Computed values

[r2SCAN] ScMg₂Ir₂ in Cmmm, no. 65: E_hull = 93 meV atom⁻¹, cohesive energy per atom = 4.93 eV/atom, electronic DOS g(EF) = 0.29 per eV per atom, band-structure Sommerfeld coefficient γ_band = 3.45 mJ/(mol K²), density = 8.85 g/cm^3, heat of formation with spin-orbit effects included = -0.566 eV/atom
[r2SCAN] Y₂NiIr₃P₄ in P-4m2, no. 115: E_hull = 86 meV atom⁻¹, cohesive energy per atom = 5.84 eV/atom, electronic DOS g(EF) = 0.42 per eV per atom, band-structure Sommerfeld coefficient γ_band = 9.9 mJ/(mol K²), density = 9.83 g/cm^3, heat of formation with spin-orbit effects included = -1.051 eV/atom
[r2SCAN] Sc₆MnSb₂ in P-62m, no. 189: E_hull = 0.0 meV atom⁻¹, cohesive energy per atom = 4.25 eV/atom, electronic DOS g(EF) = 0.47 per eV per atom, band-structure Sommerfeld coefficient γ_band = 9.99 mJ/(mol K²), density = 4.59 g/cm^3, heat of formation with spin-orbit effects included = -0.644 eV/atom
[r2SCAN] LuInP₂O₈ in I-4m2, no. 119: αV/3 (300 K) = 5.151 ×10⁻⁶ K⁻¹, linear thermal expansion coefficient perpendicular to the c axis at 300 K = 5.395 ×10⁻⁶ K⁻¹, linear thermal expansivity along c at 300 K = 4.662 ×10⁻⁶ K⁻¹, thermodynamic Grüneisen parameter γth at 300 K = 0.982, Cp at 300 K = 199.6 J/(mol K), S(298.15 K) = 193.6 J/(mol K)
[r2SCAN] Ni₅Si in Cmmm, no. 65: vibrational contribution to the entropy at 50 K = 6.6 J/(mol K), vibrational contribution to the entropy at 100 K = 35.4 J/(mol K), vibrational contribution to the entropy at 200 K = 102.6 J/(mol K), vibrational contribution to the entropy at 298 K = 154.2 J/(mol K), vibrational contribution to the entropy at 600 K = 253.2 J/(mol K), vibrational contribution to the entropy at 1000 K = 328.2 J/(mol K)
[PBEsol+DMFT] Lu₂CuN₃ in Immm, no. 71, on the lattice of La2CuN3: Sommerfeld coefficient γ = 7.038 mJ/(mol K²)
[r2SCAN] YCuAuGe₂ in I-4m2, no. 119: E_hull = 50 meV atom⁻¹, cohesive energy per atom = 4.35 eV/atom, electronic DOS g(EF) = 0.20 per eV per atom, band-structure Sommerfeld coefficient γ_band = 2.35 mJ/(mol K²), density = 9.03 g/cm^3, heat of formation with spin-orbit effects included = -0.527 eV/atom
[r2SCAN] Y₂Pt₂Al in C2/c, no. 15: E_hull = 55 meV atom⁻¹, cohesive energy per atom = 5.87 eV/atom, electronic DOS g(EF) = 0.66 per eV per atom, band-structure Sommerfeld coefficient γ_band = 7.85 mJ/(mol K²), density = 9.51 g/cm^3, heat of formation with spin-orbit effects included = -1.218 eV/atom
[PBEsol+DMFT] Zr₃Nb₃Ir₂ in Pmm2, no. 25: Sommerfeld coefficient γ = 14.088 mJ/(mol K²)
[r2SCAN+U] Co₂FeSnO₆ in R3, no. 146: vibrational contribution to the entropy at 50 K = 6 J/(mol K), vibrational contribution to the entropy at 100 K = 31 J/(mol K), vibrational contribution to the entropy at 200 K = 100 J/(mol K), vibrational contribution to the entropy at 298 K = 166 J/(mol K), vibrational contribution to the entropy at 600 K = 315 J/(mol K), vibrational contribution to the entropy at 1000 K = 436 J/(mol K)
[PBEsol+DMFT] TiNbCN in P4/mmm: Sommerfeld coefficient γ = 4.172 mJ/(mol K²)
[PBEsol+DMFT] PtNi in R-3m, no. 166: Sommerfeld coefficient γ = 23.54 mJ/(mol K²) [observed: Pt0.5Ni0.5 (alloy, disordered fcc, Fm-3m): Sommerfeld coefficient 12.81 mJ/(mol K²) (polycrystal, disordered, low-temperature specific heat)]
[r2SCAN+rVV10] CrB₆H₁₆ in P-1, no. 2: vibrational contribution to the entropy at 50 K = 21 J/(mol K), vibrational contribution to the entropy at 100 K = 60 J/(mol K), vibrational contribution to the entropy at 200 K = 133 J/(mol K), vibrational contribution to the entropy at 298 K = 200 J/(mol K), vibrational contribution to the entropy at 600 K = 391 J/(mol K), vibrational contribution to the entropy at 1000 K = 596 J/(mol K)
[PBEsol+DMFT] RhCoCuAl₃ in Amm2, no. 38: Sommerfeld coefficient γ = 9.528 mJ/(mol K²)
[PBEsol+DMFT] Ti₅In₂Bi in I4/mmm, no. 139: Sommerfeld coefficient γ = 21.864 mJ/(mol K²)
[PBEsol+DMFT] W₂V₂STe₇ in P3m1, no. 156, -2% biaxial strain in the (0001) plane: Sommerfeld coefficient γ = 40.57 mJ/(mol K²)